Calculated properties

Cu2GaAlSe4 (space group Aem2)
functional: PBEsol+D3(BJ)
remark: doubtful: it includes the strain energy of another functional's geometry
energy difference ΔE with respect to the I-42m ordered configuration: 26.20 meV/atom

Ag3BiO4 (space group Amm2, no. 38)
functional: HISS+SOC
remark: doubtful: it includes the strain energy of another functional's geometry
energy difference ΔE with respect to the I-42m ordered configuration: 104.7 meV/atom

Cu2InAlSe4 (space group C2)
functional: WC
remark: doubtful: it includes the strain energy of another functional's geometry
energy difference ΔE with respect to the I-42m ordered configuration: -1.750 meV/atom